Computed values

SrBaB$_2$F$_{10}$ in Imm2, no. 44 by PET-MAD-S 1.6 (machine-learned potential) -> cell volume 363.5 Å³, number of formula units Z 2
K2TeO3 in P321 by MACE-MPA-0 (machine-learned potential) -> volume of the unit cell 256.2 Å³, number of atoms in the cell 12
CuNiNb2Se6 in R3m by r²SCAN+rVV10 -> unit cell volume (hexagonal axes) 587.7 Å³, number of atoms in the cell 30, volume per atom 19.59 Å³
KMo2O2F9 in P2/c by r²SCAN+rVV10 -> unit-cell volume (28 atoms) 384.4 Å³
RhScSi$_3$ in Cmmm, no. 65 by r²SCAN -> cell volume 330.3 Å³, number of atoms in the cell 20
Co$_3$N in P$\bar{6}$m2, no. 187 by GGA-PBEsol -> unit-cell volume 36.66 Å³, number of formula units Z 1
Mo$_3$CB$_2$ in Amm2, no. 38 by optB88-vdW -> volume of the conventional unit cell (24 atoms) 266.0 Å³
Pu4BiN3 in Pm-3m by r²SCAN -> cell volume V 165.7 Å³, number of formula units Z 1, volume per atom 20.71 Å³
Ni3In2Bi in P6/mmm by SCAN+rVV10 -> unit-cell volume 103.8 Å³, number of atoms in the cell 6
Al$_4$CuCo$_5$ in P4/mmm, no. 123 by GGA-PBEsol -> unit cell volume 111.5 Å³, number of atoms in the cell 10, volume per atom 11.15 Å³
NbTaMn$_2$O$_8$ in P2, no. 3 by SevenNet-0 (machine-learned potential) -> cell volume V (12 atoms) 136.6 Å³
InPb4Te5 in I4/mmm by r²SCAN -> unit cell volume 681.7 Å³, number of formula units Z 2, volume per atom 34.09 Å³